| crystal | symmetry | case | functional | remark | result | experiment |
|---|---|---|---|---|---|---|
| YHBrI | #187 | neutral Vac_I, 32-atom cell | r²SCAN+D3(BJ) | - | calculated largest spacing between adjacent energy levels near the Fermi level 1.962 eV; calculated E_gap (HOMO-LUMO) 0.904 eV | - |
| LiF (lithium fluoride) | - | neutral Vac_F, q=0, unpaired electrons: 1 | RPA+ on HSE06's orbitals | not checked against measurements | E_f relative to half a free F2 molecule 7.63 eV | - |
| BaMg3TiN4 | #8 | - | r2SCAN | signs depend on the cell's orientation | r42^el -1.87 pm/V; r23^el -1.86 pm/V; r31^el -1.98 pm/V; r53^el -1.85 pm/V; r33^el -0.84 pm/V; r62^el 0.29 pm/V | - |
| TaVWSi6(110) | #42 | 7.9 Å film | PBEsol | - | work function φ 4.80 eV | - |
| LaLuCu2O2Te2 | #99 | - | r2SCAN | - | wavenumber of the lowest-lying optical phonon at the Brillouin zone centre (negative if imaginary) 36.59 cm⁻¹ | - |
| YCuSn | #62 | - | r2SCAN | - | lightness (L*) 74; redness (a*) 2; colour coordinate b* 5; metric chroma C*ab 6 | - |
| Cu3Mo2O9 | Pnma | - | r2SCAN | without LO-TO splitting | top zone-centre optical mode 996 cm⁻¹ | - |
| MgNi4O8 | R-3m | - | r²SCAN+U | - | axial strain εa (%) at a volume strain of 1% 0.18; percentage lattice strain Δc/c at 1% volume dilatation 0.65 | - |
| a-SiO2/largely crystalline HfO2 with a mixed GeO_x–YO_x layer (50% Ge, 50% Y) | - | - | r²SCAN with HSE06's opening | a learned potential made the glass | calculated VBM-to-CBM gap of the slab 4.809 eV | - |
| Y4Sn5Ge | #12 | - | r2SCAN | - | DOS within ~0.2 eV of EF 0.450 states/eV per atom | - |
| LiNi2P3O10 | #11 | - | r²SCAN+U | - | per-axis rms displacement of Li atoms from equilibrium at 0 K 0.099 Å; per-axis rms displacement of Ni atoms from equilibrium at 0 K 0.040 Å; per-axis rms displacement of P atoms from equilibrium at 0 K 0.039 Å; per-axis rms displacement of O atoms from equilibrium at 0 K 0.056 Å | - |
| CaLaCuSe3 | Cmcm | - | r²SCAN+rVV10 and r²SCAN | - | Fröhlich coupling constant α for electrons 1.84; conduction-band polaron binding energy 49 meV; electron-polaron mass m_pol 1.4 m₀; hole Fröhlich parameter αh 1.94; hole polaron binding energy 52 meV; m_pol (holes) 1.9 m₀ | - |
| Ca3Rh2In3 | #189 | - | r2SCAN | - | average partial charge on calcium by Bader partitioning 1.35 e; average partial charge on rhodium by Bader partitioning -1.42 e; average partial charge on indium by Bader partitioning -0.40 e | - |
| Pb3Cu3(PO4)4 | C2/c | - | r2SCAN | - | effective DOS Nv (T = 300 K) 4.2e+20 per cm³; splitting between the top valence band and the next same-spin band 0.00 eV; absolute energy difference between the majority- and minority-spin VBMs 0.37 eV | - |
| Fe9O10 | #2 | - | r²SCAN+U+rVV10 | - | largest atomic magnetic moment 3.91 μB | - |
| Li3Ni7TiO11 | #1 | - | harmonic phonons (r²SCAN, with PBEsol+U's Born charges) | - | upper limit of the r2SCAN phonon spectrum 637 cm⁻¹; lowest r2SCAN phonon frequency at zone-boundary points q = G/2 (negative if imaginary) 77 cm⁻¹; first phonon band gap edge ratio from r2SCAN (upper/lower, 1 when there is no gap) 1.03; harmonic ρc_v(298 K) from r2SCAN 3.71 MJ/(m³·K) | - |
| BiTeF | P3m1 | - | r²SCAN+D3(BJ) | - | calculated bandgap 1.37 eV | - |
| Li2PtIn | #216 | - | r2SCAN | - | imaginary part of the dielectric constant due to interband transitions at 0.5 eV 13; imaginary part of the dielectric constant due to interband transitions at 0.75 eV 24; imaginary part of the dielectric constant due to interband transitions at 1 eV 44; imaginary part of the dielectric constant due to interband transitions at 1.25 eV 23; imaginary part of the dielectric constant due to interband transitions at 1.5 eV 9.4; imaginary part of the dielectric constant due to interband transitions at 2 eV 5.1 | - |
| Rh8Zn5B4 | Cmmm | (130) surface, ending in Zn over Rh | r2SCAN | - | work function φ 4.40 eV | - |
| chalcopyrite-type ZGP | - | - | DD-RSH-CAM | - | calculated lowest direct bandgap 2.005 eV | smallest direct gap = 2.34 eV (300 K, reflectance spectra) |
| R-3m SrCN2(01-12) on Fm-3m BaSe(100) | - | - | r²SCAN+rVV10 with HSE06 band edges | - | valence-band edge of SrCN2 above that of BaSe -0.632 eV; conduction-band edge of SrCN2 above that of BaSe 1.11 eV | - |
| rock-salt erbium antimonide | - | CB electrons | r²SCAN + SOC | The undoped crystal's own electrons and holes change the coefficient by 10 μV/K or more up to 10²⁰ per cm³ at 300 K, up to 10²¹ at 600 K and up to 10²¹ at 900 K, and the second set's often at heavier doping and lower temperature too. Those values hang on the overlap, and on giving electrons and holes the same relaxation time. r2SCAN can close a real gap. In the DFT code and without spin-orbit coupling, HSE06 gives these bands no gap | thermopower at 600 K for a doping level of 1e+18 cm⁻³ -13 μV K⁻¹; thermopower at 600 K for a doping level of 1e+19 cm⁻³ -13 μV K⁻¹; thermopower at 600 K for a doping level of 1e+20 cm⁻³ -14 μV K⁻¹; thermopower at 600 K for a doping level of 1e+21 cm⁻³ -19 μV K⁻¹ | - |
| ZrCu4Ga | #216 | - | r2SCAN | - | 11 component of the elastic stiffness tensor in Voigt notation 148 GPa; 12 component of the elastic stiffness tensor in Voigt notation 146 GPa; 44 component of the elastic stiffness tensor in Voigt notation 62.9 GPa | - |
| V6RuRh | Cmmm | - | r2SCAN | - | G-modulus 91.7 GPa; Young's modulus of elasticity 243 GPa; Poisson ratio (ν) 0.33; crystallographic density Dx 8.02 g/cm3; modulus of hydrostatic compression 235 GPa; universal anisotropy index (5G_V/GR + KV/KR − 6) 0.53 | - |
| Mg7Mn | #187 | - | r2SCAN | metallic, and in good metals electrons carry most of the heat | bulk modulus divided by modulus of rigidity 1.51; longitudinal acoustic velocity 6.04 km/s; shear-wave speed cs 3.58 km/s; average acoustic velocity 3.96 km/s; Debye temp. 425 K; theoretical minimum κL 0.95 W/m·K | - |
| Sr6Bi2SbI3 | C2/m | - | r²SCAN+rVV10 | - | closest Sr–Sb contact distance 3.25 Å; closest Sr–Bi contact distance 3.28 Å; closest Sr–I contact distance 3.57 Å | - |
| Ca2CeCl8 | #12 | - | r²SCAN+rVV10 | - | average partial charge on calcium by Bader partitioning 1.62 e; average partial charge on cerium by Bader partitioning 2.23 e; average partial charge on chlorine by Bader partitioning -0.68 e | - |
| YPdPtSi2 | #129 | - | r2SCAN | - | average partial charge on yttrium by Bader partitioning 1.80 e; average partial charge on palladium by Bader partitioning -0.87 e; average partial charge on platinum by Bader partitioning -2.40 e; average partial charge on silicon by Bader partitioning 0.74 e | - |
| Ti2Mn2RuIrSi2 | P-4m2 | - | r2SCAN | - | electric field gradient Vzz at Ti -0.47 ×10²¹ V/m²; asymmetry parameter η of the Ti EFG tensor 0.80; magnitude of e²qQ/h at the Ti site 2.80 MHz; highest pure quadrupole resonance frequency of titanium 0.560 MHz; electric field gradient Vzz at Ru 0.05 ×10²¹ V/m² | - |
| LaBiF6 | #38 | CB electrons | r²SCAN + SOC | - | thermopower at 600 K for a doping level of 1e+18 cm⁻³ -682 μV K⁻¹; thermopower at 600 K for a doping level of 1e+19 cm⁻³ -484 μV K⁻¹; thermopower at 600 K for a doping level of 1e+20 cm⁻³ -288 μV K⁻¹; thermopower at 600 K for a doping level of 1e+21 cm⁻³ -116 μV K⁻¹ | - |
| Au4Al3 | #139 | - | r2SCAN | - | wavenumber of the lowest-lying optical phonon at the Brillouin zone centre (negative if imaginary) 38.64 cm⁻¹ | - |
| La3Pd4Al4 | Immm | - | r2SCAN | - | free-carrier plasma energy without interband screening 3.54 eV; lowest of the three principal unscreened plasma energies 3.29 eV; lowest-energy plasmon 12.98 eV; negative of the ratio of the real to the imaginary part of the permittivity at 633 nm 0.16; solar absorptivity of the opaque material 42 %; visible light transmission (VLT) through a 10 nm film 26 % | - |